DFT results

Formula & Space group & Functional & Remark & Magnetic moment [μB per formula unit] \\
\hline
PuCu$_2$Cs$_2$O$_6$ & #166 & DFT-r2SCAN & - & 0.00 \\
Eu$_3$Ba$_2$Si$_7$ & #189 & DFT-r2SCAN & - & 0.00 \\
Co$_4$Ag & #87 & DFT-r2SCAN & another spin order may be lower & 7.3 \\
Sb$_4$As$_2$Te$_3$ & #12 & r2SCAN+rVV10 & - & 0.00 \\
Cu$_3$Pd$_4$H$_3$ & #146 & r2SCAN+rVV10 & - & 0.00 \\
Rh$_3$SrO$_6$ & #11 & DFT-PBEsol & the magnetic order is undecided & 0.39 \\
PbV3Ge4 & Amm2 & DFT-PBE & another spin order may be lower & 0.94 \\
AuCoCuSe$_3$ & #10 & r2SCAN+rVV10 & - & 0.00 \\
NbVS$_2$Se$_2$ & #164 & DFT (LDA) & - & 0.00 \\
GaCoFe$_2$Ti$_2$ & #164 & DFT-r2SCAN & - & 0.00 \\
ZnLi$_2$Si & #216 & LAK & - & 0.00 \\
Ce1 In2 Pd1 & Cmcm, orthorhombic & DFT-r2SCAN & - & 1.31 \\
In$_3$AgTi$_{12}$ & #123 & DFT-r2SCAN & - & 17.32 \\
CrAg$_2$Si & #99 & DFT-r2SCAN & - & 0.11 \\
xenotime-type ScAsO$_4$ & - & DFT-r2SCAN & - & 0.00 \\
double perovskite Ba2YSbO6 & Fm-3m & DFT-r2SCAN & - & 0.00 \\